Computed values

We ran r²SCAN on MgCoIn2 (Imm2) and found that its magnetic moment per atom is 0.00 μB/atom. We ran r²SCAN on Ti3PdC2 (P63/mmc) and found that its magnetic moment per atom is 0.00 μB/atom. When Y4Mg3Pd (P4/mmm) is calculated with r²SCAN, the magnetic moment per atom is 0.00 μB/atom. We ran r²SCAN+rVV10 on the sodium neptunium telluride Na<sub>2</sub>NpTe<sub>3</sub> (C2/m, No. 12) and found that its magnetic moment per atom is 0.00 μB/atom. When intermetallic Cr<sub>2</sub>Co<sub>2</sub>AlGa (Aem2, No. 39) (2/2 superlattice) is calculated with GGA-PBEsol, the magnetic moment per atom is 0.03 μB/atom. We ran r²SCAN on BaPt3Ge2 (P6/mmm) and found that its magnetic moment per atom is 0.00 μB/atom. When intermetallic TaRu<sub>2</sub> (Pnma, No. 62) is calculated with r²SCAN, the magnetic moment per atom is 0.00 μB/atom. We ran r²SCAN on the scandium iron boride ScFe<sub>4</sub>B<sub>4</sub> (P2<sub>1</sub>/m, No. 11) and found that its magnetic moment per atom is 0.39 μB/atom. When Mn2AlB2 MAB phase (Cmmm) is calculated with GGA-PBEsol, the magnetic moment per atom is 0.00 μB/atom. When intermetallic Pt<sub>8</sub>NiPd (P4/m, No. 83) (+1.6% (001) biaxial strain) is calculated with WC, the magnetic moment per atom is 0.16 μB/atom. We ran HSE06 on the (1 1 0) surface plane of intermetallic MnRhCoZn (F-43m, No. 216) (6.1 Å thick film) and found that its magnetic moment per atom is 1.58 μB/atom. When intermetallic Zr<sub>3</sub>Cu<sub>2</sub>Tl<sub>2</sub> (I4/mmm, No. 139) is calculated with r²SCAN, the magnetic moment per atom is 0.00 μB/atom. We ran r²SCAN on intermetallic NaBa<sub>6</sub> (P-1, No. 2) and found that its magnetic moment per atom is 0.10 μB/atom. We ran r²SCAN+U on FrMnHP<sub>3</sub>O<sub>10</sub> (C2, No. 5) and found that its magnetic moment per atom is 0.00 μB/atom. We ran r²SCAN+rVV10 on RbSn2As2 (P-3m1) and found that its magnetic moment per atom is 0.00 μB/atom. When intermetallic MnCr<sub>2</sub>Co<sub>3</sub> (C2/m, No. 12) (cell parameters taken from MnPt<sub>2</sub>Co<sub>3</sub>) is calculated with r²SCAN+rVV10, the magnetic moment per atom is 2.57 μB/atom. When Hf<sub>2</sub>PNSe (P2<sub>1</sub>/m, No. 11) is calculated with r²SCAN+rVV10, the magnetic moment per atom is 0.00 μB/atom. We ran r²SCAN on the strontium ruthenium oxide Sr<sub>2</sub>Ru<sub>2</sub>O<sub>7</sub> (Fd-3m, No. 227) and found that its magnetic moment per atom is 0.02 μB/atom. We ran r²SCAN on the cadmium titanium nitride Cd<sub>4</sub>Ti<sub>8</sub>N<sub>7</sub> (P-3m1, No. 164) and found that its magnetic moment per atom is 0.00 μB/atom. When the titanium molybdenum silicide Ti<sub>2</sub>MoSi (Ama2, No. 40) is calculated with r²SCAN (remark: the magnetic order is undecided), the magnetic moment per atom is 0.00 μB/atom. We ran r²SCAN on intermetallic NbNiIr (Pnma, No. 62) and found that its magnetic moment per atom is 0.00 μB/atom. When the sodium calcium scandium oxide NaCa<sub>2</sub>ScO<sub>4</sub> (I4/mmm, No. 139) is calculated with r²SCAN, the magnetic moment per atom is 0.00 μB/atom. When Ti<sub>2</sub>CrIr<sub>2</sub>NiIn<sub>2</sub> (P-4m2, No. 115) is calculated with GGA-PBEsol, the magnetic moment per atom is 0.15 μB/atom. We ran r²SCAN on Ba3Ir2O7 (I4/mmm) (remark: the magnetic order is undecided) and found that its magnetic moment per atom is 0.00 μB/atom.